CuFeBi [P4/nmm] by rVV10 -> conventional cell volume 109.3 Å³, number of atoms in the cell 6
scandium gallium nitride ScGaN₂ [R3̄m] by DFT (LDA) -> cell volume (hexagonal axes) 120.2 Å³, number of formula units Z 3
TaRuN2 [Pmma] by MACE-MPA-0 (machine-learned potential) -> unit cell volume 81.72 Å³, number of formula units Z 2
Ag₂HgSiTe₄ [I4̄2m] by DFT-PBE -> unit cell volume (Z = 2) 517.4 Å³
InGa3As4 [Pmm2] by DFT (r2SCAN) -> volume of the unit cell 192.7 Å³, number of formula units Z 1
CoRu₂Au intermetallic [P4/mmm] by DFT-PBEsol -> volume of the unit cell 53.74 Å³, number of atoms in the cell 4
HfPdMn intermetallic [I4mm] by BEEF-vdW (remark: not the ground state) -> conventional cell volume (Z = 2) 102.4 Å³
manganese platinum fluoride MnPtF₈ [C2] by r²SCAN+U -> unit cell volume (20 atoms) 242.4 Å³, volume per atom 12.12 Å³
Mg₂Zn₃Al intermetallic [R3̄m] by PET-OMAD-S (machine-learned potential) -> unit cell volume (hexagonal axes) 297.3 Å³, number of atoms in the cell 18, volume per atom 16.52 Å³
Ti₂SiN [R3̄m] by hybrid DFT (HSE06) -> cell volume (hexagonal axes) 147.9 Å³, number of atoms in the cell 12
TiTa₆ intermetallic [R3̄] by PET-OMat-S (machine-learned potential) -> unit-cell volume (hexagonal axes, 21 atoms) 379.8 Å³
cubic perovskite RbSnBr₃ by r²SCAN+rVV10 -> unit-cell volume (5 atoms) 190.5 Å³, volume per atom 38.10 Å³
gadolinium bismuth telluride GdBiTe₃ [R3m] by HSE06+D3 -> unit cell volume (hexagonal axes) 486.9 Å³, number of atoms in the cell 15, volume per atom 32.46 Å³
SbAsS₃ [Pnma] by r²SCAN+rVV10 -> unit cell volume 474.4 Å³, number of atoms in the cell 20
HfSnGe₂O₈ [Cmmm] by r²SCAN+rVV10 -> conventional cell volume 258.0 Å³, number of formula units Z 2, volume per atom 10.75 Å³
LiKSO₄ [I4̄] by B1WC -> conventional cell volume 219.0 Å³, number of atoms in the cell 14
K3Sn(HF2)F6 [C2/c] by DFT (r2SCAN) -> volume of the unit cell 836.7 Å³, number of atoms in the cell 52
Sr4IBr7 [Cm] by DFT-PBEsol -> unit cell volume (24 atoms) 909.8 Å³
Na₂MgZnSbAs [Pmm2] by DFT-PBEsol -> conventional cell volume 142.8 Å³, number of formula units Z 1
6R-CaSi₂ [R3̄m] by SevenNet-0 (machine-learned potential) -> unit cell volume (hexagonal axes, Z = 6) 397.7 Å³
SiGe [P6̄m2] by MS2 -> unit cell volume 85.50 Å³, number of formula units Z 2, volume per atom 21.37 Å³
Pd₃Bi intermetallic [Pm3̄m] by r²SCAN+rVV10 -> cell volume (Z = 1) 67.96 Å³
barium lanthanum selenide BaLa₂Se₄ [I4̄2d] by DFT (r2SCAN) -> cell volume 806.4 Å³, number of formula units Z 4, volume per atom 28.80 Å³
barium chromium iodide BaCrI₄ [I4/mcm] by DFT-PBE -> volume of the unit cell 1019 Å³, number of formula units Z 4